DFT results

orthorhombic KClO₄ in Pnma was studied in PBE0, where its clamped-ion dielectric permittivity ε(∞) equals 2.07.
Within r²SCAN, tetragonal ZnAu₆Sr in P4/mmm is found to have a plasma energy of 5.24 eV, a Fermi velocity vF (rms) of 8.04 ×10⁵ m/s, an interconnect figure of merit ρλ of 15.6 ×10⁻¹⁶ Ω m², a plasma frequency along the direction where it is lowest of 5.21 eV, a largest intraband plasma frequency of 5.26 eV and a resistivity scaling figure of merit ρλ for the best axis of 14.4 ×10⁻¹⁶ Ω m².